First-principles data

HfMoZr4N6 (space group Pm) by DFT (PBEsol) -> G_VRH 155.0 GPa, Young's modulus (Voigt–Reuss–Hill average) 392.6 GPa, highest Γ-point phonon frequency of the simulation cell 558.8 cm⁻¹, ν_H 0.267, longitudinal acoustic velocity (polycrystalline average) 7.444 km/s, transverse acoustic velocity v_T in polycrystalline form 4.199 km/s
Gd2PdAl3 (space group P63/mmc), (11-22) surface by DFT (r2SCAN) -> work function 3.50 eV
LuIn2GaN4 (space group P3m1) by DFT (PBEsol) -> lowest q = 0 optical phonon frequency ν_opt (minus sign if imaginary) 55.54 cm⁻¹
WSb2O6 (space group P-1), Sn on Sb's site, site 2i at 0.38 0.92 0.33 by r2SCAN with HSE06 band edges -> number of unpaired electrons (q = +1) 0.00, number of unpaired electrons (q = 0) 1, number of unpaired electrons (q = -1) 0.00
intermetallic PdAu2Zn4 (space group Cmmm) by DFT (r2SCAN) -> Re ε_r at 633 nm wavelength -17, imaginary part of the dielectric function at 633 nm 9.0
L12 Pt3Al, (111) facet by DFT (r2SCAN) -> r²SCAN adsorption energy E_ads of molecularly adsorbed H2O -0.58 eV
potassium indium titanium chloride KIn2TiCl6 (space group P-1) by r2SCAN+U+rVV10 -> ΔE_hull 14 meV/atom, density 3.09 g/cm^3
CaCrB3O7 (space group Cmme) by hybrid DFT (HSE06) -> magnitude of the largest Cr magnetic moment within atomic spheres 2.43 Bohr magnetons